We ran r2SCAN on a neutral La-on-Au antisite in La3Rh7Au2 (space group C2/m) (36-atom cell) and found that its density of states within about 0.4 eV of the Fermi level is 0.649 states/eV per atom.
When ordered TaW₀.₅Mo₀.₅P₂ (space group P6̄m2, no. 187) is calculated with PBEsol, the density of states within about 0.4 eV of the Fermi level is 0.412 states/eV per atom.
When YZrZn₂ (space group Fm3̄m, no. 225) is calculated with HSE06, the density of states within about 0.4 eV of the Fermi level is 0.686 states/eV per atom.
When neutral Ca on the Rh site in Ca₂RhIn₃ (space group R3̄m, no. 166) (periodic cell with 24 atoms) is calculated with HSEsol, the density of states within about 0.4 eV of the Fermi level is 0.398 states/eV per atom.
We ran BEEF-vdW on CoGaGe (space group Pnma) (-0.75% biaxial strain in the (001) plane) and found that its density of states within about 0.4 eV of the Fermi level is 0.628 states/eV per atom, its energy relative to the unstrained cell is 0.969 meV/atom and its mean in-plane stress, positive in tension is -1.133 GPa.
When W₃Ti₂Si₂C₇ (space group R3m, no. 160) (at 3 GPa) is calculated with PBEsol (remark: doubtful: the average over energy may be far from the value at the Fermi level itself, and can even change the other way), the density of states within about 0.4 eV of the Fermi level is 0.397 states/eV per atom.
When Pt5Ga3 (space group Pbam) (-3% uniaxial strain along [001]) is calculated with rVV10, the density of states within about 0.4 eV of the Fermi level is 0.287 states/eV per atom.
When γ-TiAl is calculated with BLYP, the density of states within about 0.4 eV of the Fermi level is 0.931 states/eV per atom, the shear modulus (Hill average) is 59.64 GPa, the Young's modulus (Hill average) is 150.0 GPa, the elastic constant C11 is 172.4 GPa, the elastic constant C12 is 62.24 GPa and the elastic constant C13 is 75.79 GPa. When TiAl (γ, P4/mmm) is measured, the shear modulus is 70.1 GPa and the Young's modulus is 175 GPa.